1. rhombohedral intermetallic Y$_4$Rh$_2$Au [R-3m, #166]: r2SCAN states at Fermi level with spin-orbit coupling 0.54 per eV per atom
2. monoclinic lead cadmium selenide (PbCd$_2$Se$_3$) [C2/c, #15]: r2SCAN formation energy -0.65 eV per atom
3. LaMgAuZn2 [Imm2]: r2SCAN nearest neighbours (Zn–Zn) 2.64 Å, nearest neighbours (Au–Zn) 2.65 Å, nearest neighbours (Mg–Zn) 2.71 Å, nearest neighbours (La–Au) 3.23 Å
4. Li2LaCu3Ru2O12 [Pn-3]: r2SCAN+U bulk modulus 135 GPa
5. monoclinic AgZnPO$_4$ (silver zinc phosphate) [P2$_1$/c, #14], conduction electrons: r2SCAN + spin-orbit coupling Seebeck coefficient at 600 K (doping 1e+18 per cm³) -490 μV/K, Seebeck coefficient at 600 K (doping 1e+19 per cm³) -295 μV/K, Seebeck coefficient at 600 K (doping 1e+20 per cm³) -123 μV/K
6. triclinic C$_{19}$H$_{15}$BrO$_3$ [P-1, #2]: HSE06 theoretical band gap 3.03 eV
7. tetragonal calcium ruthenium iridium silicide (CaRuIrSi$_2$) [I-4m2, #119]: PBEsol+DMFT largest lasting moment of a d shell in the paramagnet 0.061 μB, largest instantaneous moment of a d shell 1.385 μB, mass enhancement of the quasiparticles 1.047
8. tetragonal CaNi$_2$GeAs [I4mm, #107]: r2SCAN quadrupole coupling size (Ni) 3.83 MHz, highest NQR line (Ni) 2.21 MHz, field gradient Vzz (Ge) 10.6 ×10²¹ V/m², field gradient's asymmetry (Ge) 0.00, quadrupole coupling size (Ge) 50.1 MHz, highest NQR line (Ge) 8.35 MHz
9. rhombohedral intermetallic YRh$_2$Ga [R-3m, #166]: r2SCAN (remark: metallic, and in good metals electrons carry most of the heat) bulk over shear modulus 2.49, longitudinal sound speed 5.19 km/s, transverse sound speed 2.65 km/s, mean sound speed 2.97 km/s, Debye temperature 343 K, minimum lattice thermal conductivity 0.88 W/(m K)
10. tetragonal intermetallic VFeCo [I4mm, #107]: r2SCAN + spin-orbit coupling magnetic anisotropy constant -1.83 MJ/m³, magnetic anisotropy energy -0.14 meV per magnetic atom, spin magnetisation 0.95 T
11. Ca2VWO6 [I4/m]: r2SCAN+U electrons per atom (filled shells, V 3d) 3.1, band centre from the valence band top (filled shells, V 3d) -2.83 eV, electrons per atom (filled shells, W 5d) 3.3, band centre from the valence band top (filled shells, W 5d) -5.60 eV, electrons per atom (filled shells, O 2p) 5.1, band centre from the valence band top (filled shells, O 2p) -4.71 eV
12. CaCl$_2$ (calcium dichloride), film with its surfaces parallel to the (101) planes, approximately 14 Å thick, with F on the outermost Cl sites: PBEsol ionization energy 5.92 eV
13. CsSn2Cl5 [I4/mcm]: r2SCAN+rVV10 hole mass (in the ab plane) 2.2 m_e, hole mass (along c) 5.1 m_e
14. trigonal barium lanthanum zinc germanide (BaLaZn$_2$Ge$_2$) [P-3m1, #164]: r2SCAN unscreened plasma energy of free electrons 2.29 eV, least unscreened plasma energy over polarisations 0.93 eV, lowest plasmon 11.88 eV, sunlight absorbed by an opaque piece 54 %, daylight through a 10 nm film 34 %, width of hyperbolic range 0.00 eV
15. (NH4)4Rh(NO3)Cl6 [R32]: r2SCAN+rVV10 electrons per atom (filled shells, H 1s) 0.5, band centre from the valence band top (filled shells, H 1s) -8.34 eV, electrons per atom (filled shells, Cl 3p) 5.5, band centre from the valence band top (filled shells, Cl 3p) -2.28 eV
16. orthorhombic Ag$_2$AsS$_3$ [Imm2, #44]: r2SCAN volume 22.6 Å³ per atom
17. cubic intermetallic Ca$_2$AuBi [Fm-3m, #225]: r2SCAN+rVV10 energy above hull 41 meV/atom, cohesive energy 3.62 eV/atom, density 7.57 g/cm³, formation energy with spin-orbit coupling -0.898 eV/atom
18. TaC on CdTe(110): r2SCAN interface energy 1.27 J/m²
19. Ba2Zn2(PO4)2(TeO3) [P21/c]: r2SCAN bulk over shear modulus 2.06, longitudinal sound speed 4.29 km/s, transverse sound speed 2.33 km/s, mean sound speed 2.60 km/s, Debye temperature 315 K, minimum lattice thermal conductivity 0.82 W/(m K)
20. monoclinic IrAsS$_3$ [P2/m, #10]: r2SCAN+rVV10 density 6.00 g/cm³, energy above competing phases 75 meV/atom, cohesive energy 4.33 eV/atom
21. monoclinic zirconium vanadium oxide (ZrVO$_4$) [P2/c, #13]: r2SCAN+U rms displacement at 298 K (O, a) 0.069 Å, rms displacement at 298 K (O, b) 0.069 Å, rms displacement at 298 K (O, c) 0.070 Å
22. monoclinic Co$_2$Si(P$_2$O$_7$)$_2$ [C2/c, #15]: HSE06 theoretical band gap 4.92 eV
23. Nb10Mo [C2/m], (001) surface, 12.3 Å film: HSE06 (remark: doubtful: it includes the strain energy of another functional's geometry) surface energy 2.55 J/m²
24. tetragonal silver zinc aluminum telluride (AgZn$_2$AlTe$_4$) [I-42m, #121], Zn$_{\mathrm{Ag}}$ defect, at the allowed chemical potentials that minimize its formation energy: r2SCAN+rVV10 with HSE06 band edges (remark: further charges may be stable) formation energy with Fermi level in mid gap 0.52 eV